- ZrHfN (P3m1, #156): r2SCAN meta-GGA cell volume (Z = 1) 47.85 Å³, volume per atom 15.95 Å³
- AlCu₄Ca (Cmmm, #65): r2SCAN meta-GGA cell volume 184.4 Å³, number of formula units Z 2
- AlZnNi₃Ca (P6̄2m, #189): r2SCAN meta-GGA cell volume 266.0 Å³, number of formula units Z 3, volume per atom 14.78 Å³
- Pb₃ZnO₄ (Amm2, #38): MACE-MPA-0 (machine-learned potential) cell volume (Z = 2) 322.8 Å³
- rock-salt potassium fluoride: r2SCAN meta-GGA cell volume (Z = 4) 150.4 Å³
- FeKGe₃O₈ (P1̄, #2): r²SCAN+U cell volume 416.8 Å³, number of atoms in the cell 26
- ruthenium monosilicide (Pnma, #62): r²SCAN+SOC cell volume (Z = 4) 107.4 Å³
- Al₅Ge (Cmmm, #65): DFT (PBEsol) cell volume (Z = 2) 197.9 Å³
- pyrite-type SnO2 (Pa-3): r²SCANh cell volume 131.2 Å³, number of formula units Z 4
- Pt₂PdTeS₄Se (P1, #1): rVV10 cell volume (Z = 1) 184.3 Å³
- Ga₃MgY (Cmcm, #63): r2SCAN meta-GGA cell volume 410.6 Å³, number of atoms in the cell 20, volume per atom 20.53 Å³
- VHfSe₄ (P3̄m1, #164): PBE+D3(BJ) cell volume (Z = 1) 129.2 Å³